First-principles data

## Nb3Se5Cl7 (space group P21/m)
HSEsol results
ΔH_f: -1.16 eV atom⁻¹

## PbHg3SSe3 (space group P3m1), -3% biaxial strain in the (0001) plane
vdW-DF3-opt2 results
strain energy per atom: 11.19 meV atom⁻¹
mean in-plane normal stress in the tension-positive convention: -1.952 GPa

## Mg2Ni5B2As (space group P4/mbm)
DFT (r2SCAN) results
density of states at the Fermi energy: 0.46 per eV per atom

## ScSbSe3 (space group R3m), at 300 K
r2SCAN+rVV10 results
median group velocity v_g of the heat carriers in the most thermally resistive direction: 1.6 km s⁻¹
median lifetime of phonons carrying heat along the worst-conducting direction: 81 ps

## Li2CuSbS4 (space group I-42m)
DFT (r2SCAN) results
mean atomic volume: 20.6 Å3/atom

## Cu2MgMnS4 (space group I-42m)
DFT (r2SCAN) results
remark: without LO-TO splitting
maximum zone-center phonon frequency (no LO-TO splitting): 343 1/cm

## Li2CaSiO4 (space group I-42m), (001) slab
r2SCAN+rVV10 results
surface energy per unit area: 1.18 J/m2

## CaAcSnN3 (space group Pmmn)
DFT (r2SCAN) results
mean atoms-in-molecules (AIM) basin volume for Ca: 12.8 Å^3
mean atoms-in-molecules (AIM) basin volume for Ac: 21.8 Å^3
mean atoms-in-molecules (AIM) basin volume for Sn: 14.5 Å^3
mean atoms-in-molecules (AIM) basin volume for N: 16.8 Å^3

## InTa0.1Nb0.9O4 (space group P2/c), random alloy
DFT (r2SCAN) results
mixing energy per atom (ΔE_mix): 0.0 meV atom⁻¹
enthalpic interaction parameter: -0.003 eV per shared site
density: 6.42 g/cm³
departure of the cell volume from Vegard's law (positive if larger): 0.0 %

## PbS2 (space group R-3m)
r2SCAN+rVV10 results
mean atomic volume: 24.2 Å3/atom

## Hf2ZrSe5S (space group Cm)
evGW0@PBEsol results
calculated bandgap: 1.24 eV

## BaIrPdO6 (space group P312), -2.4% biaxial strain in the (0001) plane
DFT (r2SCAN) results
lowest q = 0 optical phonon frequency ν_opt (minus sign if imaginary): 86.58 1/cm

## CaPd5C3 (space group P3)
DFT (r2SCAN) results
net spin moment: 0.00 μB per atom

## Zn2ZrTiO6 (space group R3)
N12 results
mean atomic volume: 10.8 Å3/atom

## MgAl2Se2S2 (space group C2)
MACE-MPA-0+D3(BJ) (machine-learned potential) results
ΔH_f: -1.11 eV atom⁻¹

## Pd16N (space group Im-3m)
DFT (r2SCAN) results
ΔH_f: 0.08 eV atom⁻¹

## CrMoS4 (space group P-6m2), at 300 K
r2SCAN+rVV10 results
phonon thermal conductivity: 53 W/(m K)
isotopically pure lattice thermal conductivity: 58 W/(m K)
κ_lat (grain size 100 nm): 24 W/(m K)
lattice thermal diffusivity: 27 mm²/s
volumetric heat capacity at constant volume: 1.98 MJ/(m³ K)
specific-heat-weighted anharmonic phonon linewidth in percent of frequency: 0.28

## AuCdAlTe3 (space group Cm)
hybrid DFT (HSE06) results
average electron effective mass: 0.09 m_e

## AgCu5F12 (space group P-1)
DFT (r2SCAN) results
stiffness matrix element C44: 28.8 GPa
stiffness matrix element C55: 27.3 GPa
stiffness matrix element C66: 67.7 GPa
stiffness matrix element C14: 0.2 GPa
stiffness matrix element C15: -17.8 GPa
stiffness matrix element C16: 0.8 GPa

## CuPt-ordered GaAlAs2, at 300 K
DFT (r2SCAN) results
phonon thermal conductivity: 44 W/(m K)
isotopically pure lattice thermal conductivity: 45 W/(m K)
κ_lat (grain size 100 nm): 17 W/(m K)
lattice thermal diffusivity: 27 mm²/s
volumetric heat capacity at constant volume: 1.64 MJ/(m³ K)
specific-heat-weighted anharmonic phonon linewidth in percent of frequency: 0.31
experimental value: Al0.5Ga0.5As (alloy, F-43m): thermal conductivity = 11 W/(m K) (alloy)

## RhPdBi4 (space group P4/mmm)
r2SCAN+rVV10 results
stiffness matrix element C11: 126 GPa
stiffness matrix element C12: 87.9 GPa
stiffness matrix element C13: 63.6 GPa
stiffness matrix element C33: 143 GPa
stiffness matrix element C44: 17.9 GPa
stiffness matrix element C66: 41.4 GPa

## BaPd6Ag6 (space group Immm)
DFT (r2SCAN) results
reflectance at 450 nm: 47 %
reflectance at 550 nm: 52 %
reflectance at 633 nm: 58 %
reflectance at 650 nm: 59 %

## Cs2Ni3Se4 (space group Fmmm)
r2SCAN+rVV10 results
5p orbital population per Cs atom (occupied states): 6.0
centre of gravity of the occupied Cs 5p states with respect to the top of the valence band: -9.09 eV
3d orbital population per Ni atom (occupied states): 8.8
centre of gravity of the occupied Ni 3d states with respect to the top of the valence band: -1.44 eV
4p orbital population per Se atom (occupied states): 4.7
centre of gravity of the occupied Se 4p states with respect to the top of the valence band: -3.46 eV

## Ag4SF4 (space group C2/m)
DFT (r2SCAN) results
4d orbital population per Ag atom (occupied states): 9.7
Ag 4d-band center vs. E_F (occupied states): -2.85 eV
3p orbital population per S atom (occupied states): 4.6
S 3p-band center vs. E_F (occupied states): -4.15 eV
2p orbital population per F atom (occupied states): 5.7
F 2p-band center vs. E_F (occupied states): -3.99 eV

## RbAuF6 (space group R-3), holes
r2SCAN with spin–orbit coupling results
remark: The holes are so heavy that they may hop rather than move in bands, which the calculation assumes
thermoelectric power (TEP) at 900 K with doping of 1e+18 per cubic centimetre: 856 μV K⁻¹
thermoelectric power (TEP) at 900 K with doping of 1e+19 per cubic centimetre: 657 μV K⁻¹
thermoelectric power (TEP) at 900 K with doping of 1e+20 per cubic centimetre: 458 μV K⁻¹
thermoelectric power (TEP) at 900 K with doping of 1e+21 per cubic centimetre: 256 μV K⁻¹

## CaLa2YBi4 (space group P2/m)
r2SCAN+rVV10 results
worst-axis resistivity scaling figure of merit ρ_0 × λ: 39.4 ×10⁻¹⁶ Ω m²

## Co2PtSe4 (space group Fd-3m)
DFT (r2SCAN) results
unscreened Drude ħω_p: 2.96 eV
lowest plasmon frequency: 5.06 eV
solar absorptance at zero transmittance: 49 %
VLT (10 nm film): 24 %
average interband ε₂ between 800 and 2500 nm: 22

## C10H18O4 (space group P-1)
r2SCAN+rVV10 results
shortest C–H bond length: 1.09 Å
shortest C–O bond length: 1.21 Å

## Rb4TlSbCl12 (space group P4/mmm)
hybrid DFT (HSE06) results
calculated bandgap: 1.81 eV

## ZnO(0001) with a WN overlayer
r2SCAN with HSE06 band edges results
remark: this method failed its lab check
n-SBH: 0.09 eV
p-SBH: 2.41 eV

## SnAs (space group R3m), sheet, 1 layer
PBEsol+D3 results
surface electron affinity χ: 4.14 eV

## Bi3Al5S12 (space group Ia-3d)
r2SCAN shifted to the HSE06 gap with spin–orbit coupling results
RI (long-wavelength limit): 2.94
high-frequency dielectric constant ε_∞: 8.63
n at 589 nm: 3.44
direct absorption edge (α = 1 μm⁻¹): 2.30 eV
calculated blueshift of the absorption onset from the bandgap: 0.06 eV
direct absorption edge (α = 10 μm⁻¹): 2.54 eV